DFT results

At the PBEsol level, Al1 Au2 Cu5 in No. 139 shows a unit cell volume (16 atoms) of 210.1 Å³. At the LDA level, PtS2 in P63mc shows a unit cell volume (6 atoms) of 106.8 Å³. At the r2SCAN+rVV10 level, PbThSi2O8 in I-4m2 shows a volume of the conventional unit cell (24 atoms) of 303.6 Å³. According to r2SCAN, S2 Sc4 Se1 Zn1 in No. 10 has a unit cell volume of 152.4 Å³ and a number of formula units Z of 1. According to PBEsol, Mn1 Ni3 in No. 194 has a volume of the unit cell (Z = 2) of 86.03 Å³ and a volume per atom of 10.75 Å³. At the r2SCAN level, Mg3La2YAg3 in Amm2 shows a volume of the conventional unit cell (18 atoms) of 455.6 Å³. According to PBEsol, Mg3NiSc4 in Im-3m has a cell volume V (16 atoms) of 325.2 Å³. At the r2SCAN level, Er1 Ni2 Tb2 in No. 12 shows a volume of the unit cell (Z = 4) of 442.8 Å³ and a volume per atom of 22.14 Å³.